DFT results

Within r2SCAN, cesium lithium ruthenium oxide (Cs2LiRuO4) (#36) (remark: the magnetic order is undecided) is found to have a highest magnetic moment on any atom of 0.44 Bohr magnetons, a spontaneous magnetization of 0.08 T and a FM stabilisation energy against the most favourable competing order of 0.0 meV per magnetic atom.